First-principles data

| Compound | Symmetry | Theory | Remark | Result |
|---|---|---|---|---|
| LuCuTe2 | P3m1 | HSE06 | - | calculated min. direct gap 2.15 eV |
| Pr2Hf2O7 pyrochlore | - | HSE06 | 4f levels left out | calculated min. direct gap 5.66 eV; calculated band gap including spin-orbit coupling 5.57 eV |
| alpha-sodium aluminum hexahydride | - | HSE06 | - | calculated min. direct gap 4.06 eV |
| Rb2PtF6 | P-3m1 | HSE06 | - | calculated min. direct gap 4.93 eV |
| Tb2Mg3Si3O12 | Iba2 | r2SCAN | 4f levels left out | calculated min. direct gap 4.70 eV |
| Rb3TaSe4 (rubidium tantalum selenide) | Pnma | HSE06 | - | calculated min. direct gap 3.17 eV |
| cubic Li3Bi | Fm-3m | HSE06 | - | calculated min. direct gap 1.56 eV |
| KTaB2O6 | Pmn21 | HSE06 | - | calculated min. direct gap 5.64 eV |
| LiBiTe2 (lithium bismuth telluride) | I41/amd | HSE06 | - | calculated min. direct gap 0.71 eV |
| Co2MnFe2SnO8 | C2/m | r2SCAN+U | - | calculated min. direct gap 1.13 eV |
| Na4Mg5Se5Cl4 | Pmn21 | HSE06 | - | calculated min. direct gap 3.31 eV |
| K3(BH4)2Cl | P-3m1 | HSE06 | - | calculated min. direct gap 7.28 eV |